crystal & space group & system & theory & remark & result & lab value \\
\hline
CO2 & P42/mnm & at 4 GPa & HSE06+D3 & - & cell length a 3.975 angstrom; unit-cell edge length c 4.489 angstrom; density ρ 2.061 g/cm^3; average nearest-neighbor distance ⟨d$_{NN}$⟩ 1.160 angstrom; shortest C nearest-neighbour distance 1.160 angstrom; distance from C to its farthest first-shell neighbor 1.160 angstrom & CO2 (solid, Pa-3) at ambient pressure: density = 1.627 g/cm³ (143 K) \\
LaPtGe$_2$ & P2$_1$/m, No. 11 & - & r2SCAN meta-GGA & - & cell length a 4.427 angstrom; lattice parameter b 4.427 angstrom; unit-cell edge length c 8.920 angstrom & - \\
AgFe(SeO3)2 & Pna21 & - & r2SCAN+U and HSE06 & signs depend on the cell's orientation & piezoelectric matrix element d$_{15}$ (strain-charge form) -0.9 pC/N; piezoelectric matrix element d$_{24}$ (strain-charge form) -5.0 pC/N; piezoelectric matrix element d$_{31}$ (strain-charge form) 1.0 pC/N; piezoelectric matrix element d$_{32}$ (strain-charge form) -0.2 pC/N; piezoelectric matrix element d$_{33}$ (strain-charge form) -0.1 pC/N & - \\
Ir$_3$Ge$_2$P$_2$ & P2$_1$/c, No. 14 & - & HSE06 hybrid DFT & - & calculated electronic band gap 0.00 eV & - \\
NbNiSi & Pnma & (011) surface & RPBE & - & CO adsorption energy (RPBE) -1.67 eV & - \\
γ-InSe & - & [1$\bar{1}$00] axis strained uniaxially by -1% & GW (G0W0@HSE06) & - & calculated minimum direct band gap 1.655 eV & unstrained InSe (rhombohedral, R3m): smallest direct gap = 1.35 eV \\
Ag$_{2}$HgS$_{3}$SeSn & No. 8 & p-type transport & HSE06 with spin–orbit coupling & - & maximum power factor per unit relaxation time (PF/τ) at room temperature 15 ×10¹⁰ W/(m K² s); maximum power factor per unit relaxation time (PF/τ) at 600 K 42 ×10¹⁰ W/(m K² s); maximum power factor per unit relaxation time (PF/τ) at 900 K 65 ×10¹⁰ W/(m K² s) & - \\
C$_{28}$H$_{28}$N$_2$NiO$_2$S$_4$ & P$\bar{1}$, No. 2 & - & r2SCAN+rVV10 & - & nearest-neighbour bond length d(H–C) 1.08 angstrom; nearest-neighbour bond length d(C–O) 1.33 angstrom; nearest-neighbour bond length d(N–C) 1.34 angstrom; smallest carbon–carbon separation d$_{min}$ 1.39 angstrom; nearest-neighbour bond length d(C–S) 1.69 angstrom; nearest-neighbour bond length d(N–Ni) 2.06 angstrom & - \\
Hf2ZrWN4 & P3m1 & - & MACE-MPA-0 (machine-learned potential) & - & lowest zone-center optical phonon frequency (negative if imaginary) 70.05 cm⁻¹ & - \\
2H-WS2 & P63/mmc & Nb on W's site next to a vacancy of S & HSE06 hybrid DFT & - & binding energy E$_b$ (positive means attraction) for Nb$_{W}^{1-}$ + v$_{S}^{0}$ -> (Nb$_{W}$-v$_{S}$)$^{1-}$ 0.09 eV & - \\
(NH$_4$)$_2$ReF$_6$ & P$\bar{3}$m1, No. 164 & - & r2SCAN+rVV10 & - & net magnetic moment μ 0.00 μB per atom & - \\
(001) Mn$_5$Ga$_2$B$_2$ surface & Cmce, No. 64 & a half layer of MnGa$_2$ termination above B & r2SCAN meta-GGA & - & surface energy 2.04 J m⁻² & - \\